First-principles data

r2SCAN+U predicts that AgNi(SO4)2 (P-1) has a single-crystal elastic constant C44 of 33.6 GPa, a single-crystal elastic constant C55 of 34.1 GPa, a single-crystal elastic constant C66 of 38.6 GPa, a single-crystal elastic constant C14 of 18.1 GPa, a single-crystal elastic constant C15 of 15.5 GPa and a single-crystal elastic constant C16 of 9.4 GPa. DFT-r2SCAN gives Ba4(HF2)(PF6)3F4 (P-1) a single-crystal elastic constant C45 of 2.2 GPa, a single-crystal elastic constant C46 of 1.4 GPa and a single-crystal elastic constant C56 of 1.3 GPa.